Simulation summary

r2SCAN+rVV10 predicts that Sr₂OI₃ in I4/m, No. 87 has a calculated band gap of 0.00 eV.